DFT results

zinc-blende GaAs (F-43m), As on Ga's site next to Cu on Ga's site; HSE06; total magnetic moment in charge state +1: 1 μ_B; total magnetic moment in charge state 0: 0 μ_B; total magnetic moment in charge state -1: 1 μ_B
hexagonal GaN, ($\mathrm{B_{Ga}}$–$\mathrm{Li_{Ga}}$) defect complex; HSE06; total magnetic moment in charge state 0: 0 μ_B; total magnetic moment in charge state -1: 1 μ_B; total magnetic moment in charge state -2: 0 μ_B
α-Al2O3 (R-3c), Ge on Al's site next to Hf on Al's site; HSE06; total magnetic moment in charge state +2: 0 μ_B; total magnetic moment in charge state 0: 0 μ_B; total magnetic moment in charge state -1: 1 μ_B; total magnetic moment in charge state -2: 0 μ_B
monoclinic HfO$_2$ (P2$_1$/c, #14), ($\mathrm{La_{Hf}}$–$\mathrm{Sc_{Hf}}$) defect complex; HSE06 (remark: the host may rearrange around La_Hf–Sc_Hf(0)); total magnetic moment in charge state 0: 0 μ_B